ZrZnGe (P4/nmm, No. 129)
functional: DFT-r2SCAN
unsigned quadrupole coupling constant (QCC) of Zn: 6.19 MHz
highest Zn NQR frequency: 1.86 MHz
principal EFG component Vzz at the Ge site: 7.84 ×10²¹ V/m²
EFG asymmetry parameter η at the Ge site: 0.00
unsigned quadrupole coupling constant (QCC) of Ge: 37.2 MHz
highest Ge NQR frequency: 6.19 MHz

ScNi4Sn6 (I-42m)
functional: DFT-r2SCAN
unsigned quadrupole coupling constant (QCC) of Ni: 9.26 MHz
highest Ni NQR frequency: 4.66 MHz